Tl on 4H-SiC(0001)
functional: r2SCAN meta-GGA
interface energy: 2.36 J/m²

trigonal La2O2Se(01-11) covered by tetragonal NbP(101)
functional: r²SCAN+rVV10
remark: this method failed a lab check: work of separation
work per unit area to separate the interface into two free surfaces: 1.19 J/m²

monoclinic ZrSSe in #11, +0.75% isotropic strain within the (100) plane
functional: GW (G₀W₀@PBE)
theoretical direct band gap: 1.655 eV

rhombohedral MgIn4SnS8 in #160
functional: r2SCAN meta-GGA
lightness (L*): 55
CIE a*: 2
yellowness (b*): -9
C*: 9

triclinic NaScSn2F8 in #2
functional: r²SCAN+rVV10
heat of formation: -3.1 eV atom⁻¹

monoclinic Y4PtPS2 in #10
functional: r2SCAN meta-GGA
imaginary dielectric function ε2 (interband only) at 0.5 eV: 49
imaginary dielectric function ε2 (interband only) at 0.75 eV: 30
imaginary dielectric function ε2 (interband only) at 1 eV: 15
imaginary dielectric function ε2 (interband only) at 1.25 eV: 7.3
imaginary dielectric function ε2 (interband only) at 1.5 eV: 6.3
imaginary dielectric function ε2 (interband only) at 2 eV: 3.6

olivine-type Mg2SnS4
functional: r2SCAN meta-GGA
strongest infrared line wavenumber: 241 cm-1
maximum IR mode intensity: 498 km/mol
IR intensity summed over all modes: 2955 km/mol
highest polar longitudinal optical phonon frequency: 421 cm-1

rhombohedral Cs4Pr3BiS8 in #166
functional: r²SCAN+rVV10
heat of formation: -1.8 eV atom⁻¹

trigonal CaPtTeO6 in #163
functional: r²SCAN shifted to the HSE06 gap
refractive index perpendicular to the c axis at 589 nm: 2.16
c-axis refractive index at 589 nm: 1.95

ScHf3 in Imm2
functional: r2SCAN meta-GGA
DOS at the Fermi level: 0.63 per eV per atom

orthorhombic EuPtCd in #62
functional: r2SCAN meta-GGA
free-carrier plasma frequency: 3.32 eV
root-mean-square Fermi velocity: 4.16 ×10⁵ m/s
ρ0λ product: 21.2 ×10⁻¹⁶ Ω m²
minimum plasma frequency: 3.12 eV
largest intraband plasma frequency: 3.62 eV
ρλ along the most favorable axis: 17.8 ×10⁻¹⁶ Ω m²

tetragonal BaPtGa3 in #107, (101) surface, top layer Ba, then Ga and Pt and, on the other side, top layer Ga, then Ga and Pt
functional: r2SCAN meta-GGA
average surface energy: 0.94 J/m²
average tensile surface stress (τ11 + τ22)/2: 1.4 N/m

cubic Mg6ReO8 in #225
functional: r2SCAN meta-GGA
bulk modulus: 143 GPa

orthorhombic YTlSn in #63
functional: r²SCAN+rVV10
bulk modulus: 58 GPa

orthorhombic RbLiU2Se4 in #63
functional: r²SCAN+rVV10
absolute value of the spin moment μS at the U site (SOC included): 2.50 Bohr magnetons
net spin moment with SOC: 5.77 μB per formula unit

W2IrNi in Pmm2, -3% uniaxial strain along [100]
functional: r2SCAN meta-GGA
density of electronic states g(E) within roughly 0.2 eV on either side of the Fermi level: 0.624 states/eV per atom
avg. Fermi velocity vF: 4.353 10⁵ m/s
E_strain: 20.67 meV/atom
longitudinal stress in uniaxial tension (+) or compression (−): -16.43 GPa